First-principles data

- Hf2 In1 Zr1 (P4/mmm): r²SCAN Hf 5d orbital occupancy per atom 3.0, normalized first moment of the occupied Hf 5d projected density of states about EF -1.54 eV, Zr 4d orbital occupancy per atom 3.1, normalized first moment of the occupied Zr 4d projected density of states about EF -1.53 eV, In 5s orbital occupancy per atom 1.1, normalized first moment of the occupied In 5s projected density of states about EF -6.47 eV
- SnTa2O6 (C2/c), interstitial H: the study of a defect (r²SCAN, against HSE06's band edges) defect formation energy E_f (EF at midgap, most favorable chemical potentials) 1.17 eV
- Cu1 Ni2 Pt1 (I-4m2): r²SCAN Ni 3d orbital occupancy per atom 8.8, normalized first moment of the occupied Ni 3d projected density of states about EF -2.02 eV, Pt 5d orbital occupancy per atom 9.1, normalized first moment of the occupied Pt 5d projected density of states about EF -3.75 eV, Cu 3d orbital occupancy per atom 9.7, normalized first moment of the occupied Cu 3d projected density of states about EF -2.81 eV
- Ca1 O12 Pt2 Sr7 (R32): r²SCAN refractive index for light polarized perpendicular to the c axis 2.035, refractive index for light polarized along the c axis 2.101
- β-silicon nitride (P6_3/m), complex formed by phosphorus at the silicon position and the hydrogen interstitial: r²SCAN Eb for P_Si• + H_i• -> (P_Si-H_i)•• (positive means attraction) -0.63 eV, Eb for P_Si• + H_i′ -> (P_Si-H_i)× (positive means attraction) 1.46 eV, Eb for P_Si′ + H_i′ -> (P_Si-H_i)′′ (positive means attraction) 0.84 eV
- Mo2 O8 Sm1 Tl1 (P4/nnc): r²SCAN (remark: 4f levels left out) E above hull 0.0 meV/atom, mass density 6.03 g/cm³, ΔHf (incl. SOC) -2.423 eV per atom
- As1 Pr1 Se1 (P4/nmm): r²SCAN width of the energy range where the principal components of Re ε differ in sign 1.79 eV, interband ε2 averaged over 800–2500 nm 10
- Ag1 Br1 I3 Na3 (Pm-3m): r²SCAN0 calculated direct gap Eg,dir 4.172 eV
- Au1 La1 Sr2 (P4mm): r²SCAN ωp 2.02 eV, rms electron group velocity at EF 2.91 ×10⁵ m/s, ρ0λ product 39.8 ×10⁻¹⁶ Ω m², plasma frequency along the direction where it is lowest 0.78 eV, largest principal plasma frequency 2.42 eV, electrical resistivity times electron mean free path (ρ·λ) for transport along the best axis 28.4 ×10⁻¹⁶ Ω m²
- Y2MnPdO6 (P21/c), at 300 K: r²SCAN+U a-axis lattice thermal conductivity 4.6 W/(m·K), b-axis lattice thermal conductivity 5.2 W/(m·K), lattice thermal conductivity along [001] 4.0 W/(m·K)
- Ba1 F8 K2 Y1 (I-4m2): HSE06 calculated bandgap energy 0.32 eV
- Ca1 Cu1 La1 Ni1 (Amm2): r²SCAN+SOC calculated bandgap energy 0.00 eV